| compound | space group | method | result |
|---|---|---|---|
| SrPtO3 | P6_3mc, No. 186 | DFT-r2SCAN | unit cell volume (Z = 2) 145.1 Å³ |
| Cu2ThTi2O7 | P4_22_12, No. 94 | DFT-HSE06 | unit cell volume 598.6 Å³; number of formula units Z 4 |
| AgInTe2O8 | C2/m | DFT-PBEsol | unit cell volume (Z = 2) 383.1 Å³ |
| Rb2SiSb2 | Ibam, No. 72 | DFT-r2SCAN | unit cell volume 790.4 Å³; number of formula units Z 4 |